Simulation summary

[SOGGA] Sb2Te5, neutral Te vacancy (3-fold site) in a sheet, 35-atom cell: ionization potential = 4.68 eV
[HSE06] trigonal Cs3NaMo2O8(0001) in #164, terminated by half a layer of Na, with Cs beneath, from the bulk band edges: surface ionization potential = 6.03 eV
[r2SCAN] orthorhombic Zn2SiO4 (zinc silicate) in #70, (111) face: surface ionization potential = 6.09 eV
[r2SCAN] orthorhombic perovskite ytterbium chromite(100), terminated by 2 O, with Yb beneath, from the bulk band edges: surface ionization potential = 5.07 eV
[HSE06] cubic TiVF6(210) in #225, terminated by F (out of TiVF4), with half a layer of F, TiVF3 (out of TiVF4) and 2 F beneath, from the bulk band edges: surface ionization potential = 5.86 eV
[HSE06] tetragonal KAgF4 (potassium tetrafluoroargentate(III)) in #140, (100) face, terminated by 2 F, with KAg beneath, from the bulk band edges: surface ionization potential = 9.77 eV
[r²SCAN+rVV10] monoclinic Tl2PbZrSe4(100) in #15: surface ionization potential = 4.23 eV
[r²SCAN+D3(BJ)] monoclinic Hf3Zr2S4Se6 in #8, two-dimensional crystal, 2-layer-thick film (remark: doubtful): surface ionization potential = 6.10 eV
[HSE06] orthorhombic Dy2ZrS5(001) in #62, S-terminated, with 3 S beneath, from the bulk band edges (remark: 4f levels left out): surface ionization potential = 6.62 eV
[r²SCAN+rVV10] monoclinic AgGaTeS(221) in #9, AgGa2Te2S-terminated, with S beneath, from the bulk band edges: surface ionization potential = 5.54 eV
[HISS] ScGaO3 in C2/c, (001) surface, 7.9 Å film: surface ionization potential = 7.89 eV
[PBEsol] monoclinic Cd4HgS4Se(010) in #8, 8.3 Å thick film: surface ionization potential = 5.84 eV
[r2SCAN] LuAP perovskite(100), terminated by 2 O, with Lu beneath, from the bulk band edges: surface ionization potential = 7.08 eV
[HSE06] ZnO in P63mc, (21-30) surface, ending in ZnO over Zn2O2, from the bulk band edges: surface ionization potential = 6.95 eV [observed: ZnO (zincite, P63mc): surface ionisation energy = 7.8 eV (film, nanostructure, nanocrystalline coating, surface not cleaned in vacuum, XPS valence band edge)]
[r²SCAN+U] K3VO4 in Pnma, (011) surface: surface ionization potential = 4.64 eV
[r2SCAN] orthorhombic Ca5Al6O14 (pentacalcium trialuminate) in #36, (110) face: surface ionization potential = 5.82 eV